Simulation summary

Crystal & Space group & Functional & Remark & Highest phonon wavenumber at q = 0 (without LO–TO splitting) [1/cm] \\
\hline
La3CrAl3Ge2 & P-62m & PBEsol & without LO-TO splitting & 264 \\